DFT results

1. LaRuIrP2 in P4/nmm: r2SCAN CIELAB lightness L* 71, a* value -2, colour coordinate b* -2, CIELAB chroma C* 3
2. CaSiCl in R-3m: r2SCAN+rVV10 nearest-neighbour spacing d(Si–Si) 2.43 angstrom, NN Ca–Cl separation 2.70 angstrom
3. CaCuZnAl in R3m: r2SCAN unscreened free-carrier plasma energy ħω_p 5.66 eV, minimum Drude plasma frequency over polarization directions 3.77 eV, first (lowest) plasmon energy 11.70 eV, localised surface plasmon Q factor (−ε1/ε2) for 633 nm light 0.87, solar absorptance of an opaque sample 35 %, light transmittance τv of a 10 nm layer 43 %
4. ordered Hg0.375Zn0.625S0.75Se0.25 in P3m1, +1.6% biaxial strain in (0001), no Poisson relaxation: optPBE-vdW E(ε) − E(0) 3.929 meV per atom, average in-plane stress (σxx + σyy)/2 (tensile > 0) 1.771 GPa
5. Hg2GeSe4 in I-4: r2SCAN enthalpy of formation -0.29 eV/atom
6. SrGaP (210) in Pnma: r2SCAN E_surf 0.69 J/m^2
7. SrYAgTe2S in Cmcm, holes: HSE06+SOC thermopower at 600 K for a doping level of 1e+18 cm⁻³ 561 μV K⁻¹, thermopower at 600 K for a doping level of 1e+19 cm⁻³ 366 μV K⁻¹, thermopower at 600 K for a doping level of 1e+20 cm⁻³ 185 μV K⁻¹, thermopower at 600 K for a doping level of 1e+21 cm⁻³ 47 μV K⁻¹
8. PdPtZn (001) in Pm, top layer Zn, then Pt: r2SCAN vacuum work function 4.84 eV
9. Al2Si2O7 in C2/c, point defect V_Si: r2SCAN with HSE06 band edges (remark: further charges may be stable) (2-/3-) level relative to the valence band maximum 3.89 eV, (2-/3-) level's depth below the conduction band minimum 3.30 eV, (3-/4-) level relative to the valence band maximum 5.03 eV, (3-/4-) level's depth below the conduction band minimum 2.15 eV
10. AgC3O5N5 in P21/c: r2SCAN+SOC energy separation of the spin-split valence bands 0.00 meV, valence-band spin-splitting constant 0.00 eV Å, magnitude of the conduction-band spin splitting 0.00 meV, spin-splitting coefficient α for conduction electrons 0.00 eV Å
11. Mn3RhIr12 in P4/mmm: r2SCAN Fermi-level density of states g(EF) in the presence of SOC 0.87 per eV per atom, cohesive energy with SOC 5.91 eV/atom
12. Fm-3m ThN(100) on P4mm PbTiO3(100): r2SCAN+rVV10 with HSE06 band edges (remark: this method failed a lab check: a barrier's change between two metals on one substrate) electron injection barrier 0.248 eV, hole injection barrier 2.61 eV
13. CaGa3(BO3)4 in R32: r2SCAN N(EF) 0.20 per eV per atom
14. La2NiPtO6 in C2/m, neutral Pt-on-La antisite, 30-atom cell: r2SCAN (remark: not the ground state) maximum site-projected spin moment 1.620 μ_B
15. D022-TiNi3: r2SCAN unit-cell edge length a 3.563 angstrom, unit cell dimension c 7.233 angstrom, D_calc 8.101 g/cm^3, mean nearest-neighbor separation 2.519 angstrom, minimum nearest-neighbour distance for Ni 2.519 angstrom
16. Fm-3m KBr(110) covered by Pnma GdScO3(001): r2SCAN+rVV10 with HSE06 band edges (remark: 4f levels left out) VBO (GdScO3 − KBr) 0.925 eV, CBO (GdScO3 − KBr) 1.69 eV
17. ordered Ga0.5Al1.5O3 in R-3: r2SCAN combined compliance S11 + S12 (0 K) 1.77 1/TPa, elastic compliance S13 at 0 K -0.46 1/TPa, elastic compliance S33 at 0 K 2.43 1/TPa
18. HfSSe in P3m1, -2% (0001) biaxial strain: PET-OMAD-S+D3(BJ) (machine-learned potential) softest optical mode frequency at q = 0 (negative if unstable) 22.16 cm-1
19. RuHBrCl6 in C2: r2SCAN+rVV10 shifted to the HSE06 gap n(589 nm) at 21° from c 1.89, 589 nm refractive index along an indicatrix axis inclined at 36° to b 2.08, refractive index for 589 nm light polarised at an angle of 42° to the a-axis 2.29
20. Na2PmBiS4 in P2/m: r2SCAN electron m* (∥ b) 0.21 m_0, conduction-band effective mass at 4° from the a axis 0.68 m_0, me* (4° from c*) 1.1 m_0
21. RbCaBr3 (rubidium calcium bromide) in Pnma, for T = 300 K: r2SCAN+rVV10 phonon frequency below which 50% of the heat is carried 101 cm-1, phonon frequency below which 90% of the heat is carried 140 cm-1
22. CaCuP in P6_3/mmc, point defect Li_Ca, under the most favorable growth conditions for the defect: r2SCAN with HSE06 band edges formation energy (EF = Eg/2) -0.25 eV
23. ZnGa2SiAsP3 in Cm: HISS volume 20.0 A^3/atom
24. BaCa in R-3m: HSE06 DOS near EF (about ±0.4 eV) 1.171 states/eV per atom
25. SrMgPt4 in F-43m: r2SCAN unscreened plasma frequency 4.75 eV, Fermi velocity vF (rms) 3.59 ×10⁵ m/s, product of electrical resistivity ρ and carrier mean free path λ 9.88 ×10⁻¹⁶ Ω m²
26. MgO in Fm-3m, interstitial H next to interstitial H: r2SCAN metastable (2+/+) level relative to the valence band maximum 3.41 eV, metastable (+/0) level relative to the valence band maximum 1.80 eV, metastable (-/2-) level relative to the valence band maximum 4.05 eV
27. Sc3Pd4Ge2Si2 in Immm: r2SCAN N(EF) 0.41 per eV per atom
28. ordered Ba0.5Sr0.5ZnOSe (10-10) in P3m1, top layer a half-occupied layer of Zn2O2, then BaSe, from the bulk band edges: r2SCAN surface electron affinity χ 2.30 eV
29. Ti6GaAl5 in P2/m: r2SCAN magnetic moment per atom 0.00 Bohr magnetons per atom
30. Ba2Au3Sn4Ge in P-4m2, point defect V_Sn[0] (site 1 of 3), 30-site supercell: r2SCAN mean outward NN displacement Δr around the defect 0.111 angstrom, maximum host-atom displacement Δr_max 0.135 angstrom
31. La2MgRh5B2 in P4/mbm: r2SCAN Im ε_inter at ħω = 3 eV 12, Im ε_inter at ħω = 5 eV 11
32. Cs3SiF7 in P4/mbm, holes: r2SCAN+SOC thermopower at 900 K for a doping level of 1e+18 cm⁻³ 855 μV K⁻¹, thermopower at 900 K for a doping level of 1e+19 cm⁻³ 657 μV K⁻¹, thermopower at 900 K for a doping level of 1e+20 cm⁻³ 458 μV K⁻¹, thermopower at 900 K for a doping level of 1e+21 cm⁻³ 258 μV K⁻¹